DFT (PBEsol) predicts that AgZnGaSe₃ (space group #8) has a cell volume (12 atoms) of 284.0 Å³. DFT (r2SCAN) gives Zr₃Ni₆Al₂ (space group #229) a cell volume (Z = 4) of 623.0 Å³. DFT (PBE) gives B2 RuSc a unit cell volume (Z = 1) of 33.16 Å³ and a volume per atom of 16.58 Å³. DFT (PBEsol) predicts that Cr₆NiPt (space group #200) has a cell volume V (Z = 1) of 93.39 Å³.